Within r2SCAN, In2YBa3O6 (P-3m1) is found to have a cell volume (12 atoms) of 232.0 Å³. Within AM05, Al2In2PSbAs2 (Pm) is found to have a cell volume V of 210.3 Å³, a number of formula units Z of 1 and a volume per atom of 26.28 Å³. InGaBAlSb4 (Pm) was studied in r2SCAN, where its conventional cell volume equals 221.4 Å³ and its number of atoms in the cell equals 8. PbLi2GeS4 (I-42m) was studied in PBE, where its conventional cell volume (Z = 2) equals 341.6 Å³ and its volume per atom equals 21.35 Å³. Within HSE03, stannite ZnCu2GeS4 (I-42m) is found to have a unit cell volume of 303.0 Å³ and a number of atoms in the cell of 16. Within r2SCAN, Sn2SiGeO8 (Pmmm) is found to have a conventional cell volume of 125.2 Å³ and a number of formula units Z of 1. Within OFR2, TiZrHf2N2 (Amm2) is found to have a unit cell volume of 174.9 Å³, a number of formula units Z of 2 and a volume per atom of 14.58 Å³. Ni2Ru4Sc3Hf3 (I4/mmm) was studied in PBEsol, where its cell volume (24 atoms) equals 382.7 Å³. Sr4GeS5 (I4/mmm) was studied in WC, where its unit cell volume (Z = 2) equals 512.8 Å³. Within r²SCAN+U, K2Ti3F11 (Amm2) is found to have a unit cell volume (Z = 2) of 536.6 Å³. Sc3Os3Ge2Si (P-62m) was studied in r2SCAN, where its conventional cell volume (9 atoms) equals 141.1 Å³. GaIn3P2Sb2 (Pm) was studied in r2SCAN, where its cell volume V equals 230.9 Å³, its number of atoms in the cell equals 8 and its volume per atom equals 28.86 Å³.